Calculated properties

Crystal & Space group & Functional & Imaginary part of the interband dielectric function at 0.5 eV & Imaginary part of the interband dielectric function at 0.75 eV & Imaginary part of the interband dielectric function at 1 eV & Imaginary part of the interband dielectric function at 1.25 eV & Imaginary part of the interband dielectric function at 1.5 eV & Imaginary part of the interband dielectric function at 2 eV \\
\hline
intermetallic Fe$_{2}$Ga & P6$_{3}$/mmc & r2SCAN & 36 & 22 & 25 & 22 & 19 & 15 \\
MgFeRh & P4/nmm & r2SCAN & 24 & 22 & 20 & 23 & 33 & 25 \\